Crystal & Space group & Theory & Result \\
\hline
RbAg$_{2}$ZnF$_{5}$ & No. 71 & r²SCAN shifted to the HSE06 gap & refractive index for 589 nm light polarised parallel to the a-axis 1.62; refractive index n$_{b}$ at 589 nm 1.62; index of refraction for c-polarized light (589 nm) 1.64 \\
Y$_{4}$CN & No. 74 & r²SCAN & superconducting transition temperature for μ* = 0.10 0.11 K; superconducting transition temperature for μ* = 0.16 0.00 K \\